| crystal | space group | theory | result |
|---|---|---|---|
| TiCo3 | R-3m | EAM (force field) | unit cell volume (hexagonal axes, 36 atoms) 452.9 Å³; volume per atom 12.58 Å³ |
| MnFeW2O8 | C2/m | PBE+U | cell volume 721.4 Å³; number of formula units Z 4; volume per atom 15.03 Å³ |
| ordered Sn0.25Ge0.5Si0.25 | I-42d | DFT-PBEsol | volume of the conventional unit cell 392.2 Å³; number of atoms in the cell 16; volume per atom 24.51 Å³ |
| MgNi2Sn | P6_3/mmc | DFT (r2SCAN) | unit cell volume 122.6 Å³; number of formula units Z 2; volume per atom 15.33 Å³ |
| zinc silicate | I4/mmm | DFT (LDA) | cell volume V (Z = 2) 125.8 Å³ |
| MoPt3 | I4/mmm | r2SCAN+SOC | unit cell volume 121.1 Å³; number of atoms in the cell 8 |
| Rh2CuPb | Fm-3m | PET-MAD-S 1.6 (machine-learned potential) | unit-cell volume (16 atoms) 245.0 Å³ |
| Na2CdCrF7 | Ima2 | PBE+U | unit cell volume 661.3 Å³; number of formula units Z 4 |